Computed values

When Ca₂PtRhZn in Imm2, No. 44 is calculated with r2SCAN, the G-modulus is 35.4 GPa, the modulus of elasticity is 93.3 GPa, the Poisson's coefficient ν is 0.32, the density is 7.20 g/cm^3, the bulk modulus B is 82.9 GPa and the A^U is 0.53.
We ran r²SCANh on In2GeS in I-42d and found that its net magnetic moment μ is 0.00 μB/atom.
We ran r²SCAN+rVV10 shifted to the HSE06 gap on PbPaUS6 in P-31c and found that its static index of refraction (electronic only) is 2.78, its electronic contribution to the dielectric constant is 7.72, its index of refraction n for 589 nm light is 3.32, its double refraction at long wavelengths is 0.186, its Δn at 589 nm is 0.025 and its direct optical absorption onset E_onset at 1 μm⁻¹ is 1.57 eV.
We ran r2SCAN on Bi₂HfNb in P4mm, No. 99 and found that its phonon-limited electrical resistivity at 300 K in the lowest-resistivity direction is 11.09 μΩ cm, its ratio of the largest to the smallest principal resistivity is 13.25, its phonon contribution to the resistivity at 77 K (Ziman formula, r2SCAN meta-GGA) is 3.33 μΩ cm, its temperature coefficient of the phonon-limited resistivity at 300 K in r2SCAN is 0.346 % per K, its Drude momentum relaxation time at T = 300 K calculated with r²SCAN is 22.9 fs and its r2SCAN plasma frequency is 3.65 eV.